| compound | space group | case | theory | remark | result |
|---|---|---|---|---|---|
| ordered Sr0.25Ca0.75Te | Cmmm | Sr self-interstitial (Sr(i)) | DFT-HSE06 | further charges may be stable | (2+/+) double donor level above the valence band 2.14 eV; (2+/+) double donor level below the conduction band 0.17 eV; (+/0) donor level above the valence band 2.27 eV; (+/0) donor level below the conduction band 0.04 eV |
| rutile SnO2 | P42/mnm | Zn on Sn's site next to interstitial H | DFT-HSE06 | - | (0/−) acceptor level above the valence band 0.99 eV; (0/−) acceptor level below the conduction band 1.85 eV |
| ordered Sn0.75Ge0.25Se | Pm | I dopant on a Se site (I(Se)), Wyckoff site 1a, x = 0.4, y = 0, z = 0.25 | DFT-HSE06 | - | (+/0) donor level above the valence band 0.95 eV; (+/0) donor level below the conduction band 0.00 eV |
| beta-GeS2 | - | Ge self-interstitial (Ge(i)) | DD-RSH-CAM | - | (2+/0) transition level above the valence band 2.00 eV; (2+/0) transition level below the conduction band 2.39 eV; (0/2−) transition level above the valence band 3.76 eV; (0/2−) transition level below the conduction band 0.62 eV |
| Bi10Mo3O24 | C2 | interstitial H | DFT-HSE06 | - | (+/0) donor level above the valence band 2.94 eV; (+/0) donor level below the conduction band 0.87 eV; (0/−) acceptor level above the valence band 3.29 eV; (0/−) acceptor level below the conduction band 0.52 eV |
| cryolite-type Na3ScF6 | - | H at an interstitial site (H(i)) | DD-RSH-CAM | - | (+/−) transition level above the valence band 9.84 eV; (+/−) transition level below the conduction band 4.09 eV |
| IrS2 | Pnma | Ir vacancy (V(Ir)), multiplicity 4, Wyckoff letter c, fractional position 0.3, 0.25, 0.06 | r2SCAN with HSE06 band edges | further charges may be stable | (−/2−) double acceptor level above the valence band 0.87 eV; (−/2−) double acceptor level below the conduction band 0.26 eV; (2−/3−) triple acceptor level above the valence band 1.11 eV; (2−/3−) triple acceptor level below the conduction band 0.02 eV |
| amorphous silicon-nitrogen (42.9 at.% Si and 57.1 at.% N) | - | Ge dopant on a Si site (Ge(Si)), site average | DFT-HSE06 | this method failed its lab check in oxides; a learned potential made the glass; the carrier often lies away from the defect | (+/0) donor level above the valence band 0.33 eV; (+/0) donor level below the conduction band 3.87 eV; (0/−) acceptor level above the valence band 3.07 eV; (0/−) acceptor level below the conduction band 1.14 eV; (−/2−) double acceptor level above the valence band 2.83 eV; (−/2−) double acceptor level below the conduction band 1.38 eV |
| delafossite AgAlO2 | R-3m | Si on Al's site | r2SCAN with HSE06 band edges | further charges may be stable | (+/0) donor level above the valence band 2.73 eV; (+/0) donor level below the conduction band 0.07 eV |
| SiS2 | P21/c | Si antisite on the S site (Si(S)), crystallographic site 4e, x/a = 0.23, y/b = 0.61, z/c = 0.51 | r2SCAN+rVV10 with HSE06 band edges | further charges may be stable | (+/0) donor level above the valence band 1.48 eV; (+/0) donor level below the conduction band 2.60 eV; (0/−) acceptor level above the valence band 2.70 eV; (0/−) acceptor level below the conduction band 1.38 eV |
| rock-salt YN | Fm-3m | N vacancy (V(N)) | DFT-HSE06 | - | (3+/2+) triple donor level above the valence band 0.16 eV; (3+/2+) triple donor level below the conduction band 0.93 eV |
| ordered Mg0.5Zn0.5Se | Cm | Zn antisite on the Se site (Zn(Se)), Wyckoff site 2a, x = 0.93, y = 0, z = 0.32 | r2SCAN+rVV10 with HSE06 band edges | further charges may be stable | (2+/+) double donor level above the valence band 1.36 eV; (2+/+) double donor level below the conduction band 1.64 eV; (+/0) donor level above the valence band 1.61 eV; (+/0) donor level below the conduction band 1.38 eV; (0/−) acceptor level above the valence band 2.64 eV; (0/−) acceptor level below the conduction band 0.36 eV |